Computed values

When Rh3Sn in Pm-3m, No. 221 is calculated with MACE-MPA-0 (machine-learned potential), the K0 is 191 GPa.
We ran DFT (PBEsol) on Ti6InBi in Pm-3, No. 200 and found that its K0 is 119 GPa.
When Cs2AgGeBr5Cl in I4mm, No. 107 is calculated with DFT (r2SCAN), the K0 is 29 GPa.
We ran DFT (r2SCAN) on SrIn2Ge2 in P-3m1, No. 164 and found that its K0 is 48 GPa.
We ran DFT (r2SCAN) on Eu2Cu(SO4)2(TeO3)2 in P-1, No. 2 and found that its K0 is 55 GPa.
When CrPt6Au in P4/mmm is calculated with DFT (r2SCAN), the K0 is 236 GPa.
We ran DFT (PBEsol) on AlFeB2O6 in R-3, No. 148 (remark: not the ground state) and found that its K0 is 200 GPa.
We ran DFT (PBEsol) on CsCu4Se3 in P4/mmm, No. 123 and found that its K0 is 46 GPa.